{"compound": "ilmenite TiFeO3", "space_group": "#148", "method": "HSE06", "total spin moment [μB/formula unit]": 0.00}
{"compound": "orthorhombic SrSc2Te4 (strontium scandium telluride)", "space_group": "#62", "method": "r2SCANh", "magnetic moment [μB per formula unit]": 0.00}